DFT results

According to r²SCAN+rVV10, a film of TiN(100) on Mg₂NF(001), lattice match 2 has a shortest interatomic distance across the interface of 2.04 angstrom and a dipole-induced potential shift at the interface of 0.726 eV. According to r²SCAN+rVV10, Pnnm PtO2(110) on P-4m2 InGaSb2(001) [zincblende (100)] has a shortest interatomic distance across the interface of 1.97 angstrom. At the r²SCAN+rVV10 level, a film of Hf₂S(101̄0) on PtS(100) shows a shortest interatomic distance across the interface of 2.54 angstrom and a dipole-induced potential shift at the interface of -1.77 eV. According to r²SCAN+rVV10, a film of Sn(100) on NbAs(001) has a shortest interatomic distance across the interface of 2.78 angstrom. At the r²SCAN+rVV10 level, a film of Al(110) on ZnSe(110) shows a shortest interatomic distance across the interface of 2.50 angstrom and a dipole-induced potential shift at the interface of -0.469 eV. At the r²SCAN+rVV10 level, a film of LaSn₃(110) on cubic CdS(110) shows a shortest interatomic distance across the interface of 2.75 angstrom and a dipole-induced potential shift at the interface of -1.40 eV. According to r²SCAN+rVV10, P63/mmc Cr2AlC(0001) on Fd-3m MgAl2O4(111) has a shortest interatomic distance across the interface of 2.04 angstrom and a dipole-induced potential shift at the interface of 4.51 eV. According to r²SCAN+rVV10, Pnma Fe3C(010) on Pnma YCrO3(110) has a shortest interatomic distance across the interface of 1.87 angstrom and a dipole-induced potential shift at the interface of -0.29 eV.